Formula & Space group & Method & Remark & Result \\
\hline
Ag2Cd3Al & P63/mmc & r2SCAN+rVV10 & - & net moment per formula unit 0.00 μB \\
tetragonal MnPd2PtNi4 & P4/mmm, tetragonal & OFR2 & another spin order may be lower & magnetic moment 7.29 μB per formula unit \\
monoclinic Cu2MnSiS3Se & Cm, monoclinic & WC & another spin order may be lower & net magnetic moment 5.00 μB/formula unit \\
monoclinic TlFeScCl6 & C2, monoclinic & r2SCAN+U+rVV10 & - & magnetic moment 0.00 μB/formula unit \\
monoclinic Mn5C2 & C2/c, monoclinic & r2SCAN+rVV10 & - & net magnetic moment 1.3 μB per formula unit \\
orthorhombic Cr2PAs & Pmn21, orthorhombic & PBE & doubtful; another spin order may be lower & magnetic moment 1.29 μB per formula unit \\
tetragonal CsBe2Al2SbTe4 & P-421m, tetragonal & HSE06+D3 & - & total spin moment 0.00 μB per formula unit \\
monoclinic KBPO4F & Cc, monoclinic & r2SCAN & - & magnetic moment per formula unit 0.00 μB \\
Sc6PtCu26Al3 & P-4m2 & r2SCAN & - & magnetic moment 0.00 μB/formula unit \\
tetragonal Mn2Ag3Al & P4mm, tetragonal & mBEEF & another spin order may be lower & total magnetic moment per formula unit 7.70 μB \\
rhombohedral Pt3InAs5 & R3m, rhombohedral & r2SCAN+rVV10 & - & magnetic moment per formula unit 0.00 μB \\
inverse Heusler Fe2CoGe & - & HSE06 & - & total spin moment 6.83 μB per formula unit \\
tetragonal KAgSe & P4/nmm, tetragonal & r2SCAN+rVV10 & - & magnetic moment 0.00 μB per formula unit \\
orthorhombic WOsIr & Pnma, orthorhombic & PBE & - & net moment per formula unit 0.00 μB \\
trigonal LiFe3O2Cl6 & P-3m1, trigonal & r2SCAN+U+rVV10 & - & net magnetic moment 0.00 μB/formula unit \\
tetragonal MnNi2Si & P42/mmc, tetragonal & LDA & not the ground state & total spin moment 3.59 μB/formula unit \\
tetragonal KRh2As2 & I4/mmm, tetragonal & r2SCAN & - & net magnetic moment 0.00 μB/formula unit \\
Cs2Hg2InPb & C2/m & r2SCAN & - & magnetic moment 0.00 μB/formula unit \\
hexagonal MoTe & P63/m, hexagonal & r2SCAN & - & total magnetic moment 0.00 μB/formula unit \\
monoclinic PbYCl5 & P21/c, monoclinic & r2SCAN+rVV10 & - & magnetic moment per formula unit 0.00 μB \\
monoclinic TiVSn2S8 & P2/m, monoclinic & LDA & another spin order may be lower & total spin moment 0.7 μB/formula unit \\
cubic TaSi & Fm-3m, cubic & r2SCAN & - & magnetic moment per formula unit 0.00 μB \\
monoclinic Ba2VI6 & P21/c, monoclinic & r2SCAN+U+rVV10 & - & total spin moment 3.00 μB per formula unit \\
rhombohedral Au3ScCl6 & R-3, rhombohedral & r2SCAN+rVV10 & - & net magnetic moment 0.00 μB/formula unit \\
MnI2 & C2/m & TPSSh & - & magnetic moment 0.00 μB per formula unit \\
rhombohedral LuB3C3 & R-3c, rhombohedral & r2SCAN & - & magnetic moment 0.00 μB/formula unit \\
Fe5Si & P-3m1 & HSE06 & - & net magnetic moment 13.47 μB per formula unit \\
monoclinic TiMn2Te6 & C2/m, monoclinic & HSE06 & - & magnetic moment per formula unit 6.07 μB \\
tetragonal ScMnFe2C & P4/mmm, tetragonal & PBEsol+SOC & - & total magnetic moment 3.65 μB/formula unit \\
L12 Fe3Ge & - & AM05 & - & net moment per formula unit 6.26 μB \\
CoRu2Cu & P4/mmm & v2-sregTM & another spin order may be lower & total spin moment 1.06 μB per formula unit \\
tetragonal RbZn2PPo & I4mm, tetragonal & r2SCAN & - & net moment 0.00 μB/formula unit \\